DFT results

r2SCAN with HSE06's shift run on glassy Ta-Nb-O (cation ratio Ta:Nb = 57:43) (remark: a learned potential made the glass) finished: calculated band gap energy by the Tauc method = 4.387 eV, refractive index at 633 nm = 2.112